| compound | space group | functional | result |
|---|---|---|---|
| MoNbCSn | P-3m1, No. 164 | DFT-PBEsol | unit cell volume (8 atoms) 119.8 Å³ |
| Zr5Li | P4/mmm | r2SCAN+SOC | unit cell volume (6 atoms) 134.7 Å³ |
| ordered Hf0.5Zr0.5Sb0.5P0.5 | P-6m2, No. 187 | PET-MAD-S 1.6 (machine-learned potential) | unit cell volume (8 atoms) 167.4 Å³ |
| ordered TaTeSe0.5S0.5 | P3m1, No. 156 | rev-vdW-DF2 | unit cell volume (6 atoms) 144.6 Å³; volume per atom 24.11 Å³ |
| hcp yttrium | P6_3/mmc, No. 194 | PET-OMat-S (machine-learned potential) | unit cell volume 65.71 Å³; number of atoms in the cell 2; volume per atom 32.85 Å³ |
| CsLuGaF7 | Amm2 | DFT-PBEsol | unit cell volume (Z = 2) 299.0 Å³ |
| Rh | P63/mmc | PET-OMat-S (machine-learned potential) | unit cell volume (4 atoms) 56.24 Å³; volume per atom 14.06 Å³ |
| HfZrBr4Cl4 | P2 | PBE+D3(BJ) | unit cell volume 301.3 Å³; number of formula units Z 1; volume per atom 30.13 Å³ |